Calculated properties

crystal, symmetry, functional, result
monoclinic PuGeOSe2, P2_1/m, r2SCAN meta-GGA, saturation magnetization 0.51 T; spin polarization P at the Fermi energy 76 %
Ni5As, Cmmm, r2SCAN meta-GGA, saturation magnetization 0.36 T; spin polarization P at the Fermi energy -52 %
tetragonal EuFr2Cl4, I4/mmm, r2SCAN+rVV10, saturation magnetization 0.30 T
monoclinic CrCaSiO5, C2/c, r2SCAN+U, saturation magnetization 0.26 T